{"compound": "Zn3AlGa4", "space_group": "R-3m, no. 166", "method": "HSE", "formation enthalpy [eV/atom]": 0.07}
{"compound": "TaRh3", "space_group": "I4/mmm, no. 139", "method": "MACE-MPA-0 (machine-learned potential)", "formation enthalpy [eV/atom]": -0.54}
{"compound": "CrNi2Sn", "space_group": "Pm-3m", "method": "MS-PBEl", "remark": "not the ground state; doubtful: it includes the strain energy of another functional's geometry", "formation enthalpy [eV/atom]": 0.01}
{"compound": "SrYGa", "space_group": "Pnma, no. 62", "method": "r²SCAN", "formation enthalpy [eV/atom]": -0.44}
{"compound": "Ti2Nb3MoC6", "space_group": "C2/m, no. 12", "method": "r²SCAN", "formation enthalpy [eV/atom]": -0.66}
{"compound": "CaInCl3", "space_group": "Cmcm", "method": "r²SCAN", "formation enthalpy [eV/atom]": -2.04}
{"compound": "Al7P6As", "space_group": "R3m, no. 160", "method": "PET-MAD-S 1.6 (machine-learned potential)", "formation enthalpy [eV/atom]": -0.72}
{"compound": "ordered In0.5Ga0.5At3", "space_group": "C2, no. 5", "method": "HSE06+D3(BJ)", "formation enthalpy [eV/atom]": -0.64}
{"compound": "Sr3Pd2P3", "space_group": "Cmcm, no. 63", "method": "r²SCAN", "formation enthalpy [eV/atom]": -1.12}
{"compound": "C10H14B2Cl4N2O4Pt", "space_group": "P-1", "method": "r²SCAN+rVV10", "formation enthalpy [eV/atom]": -0.57}
{"compound": "Au4SnGe", "space_group": "P-1", "method": "r²SCAN", "formation enthalpy [eV/atom]": 0.06}
{"compound": "Fe3As", "space_group": "Pm-3n, no. 223", "method": "RPA@PBEsol", "remark": "doubtful: it includes the strain energy of another functional's geometry", "formation enthalpy [eV/atom]": -0.10}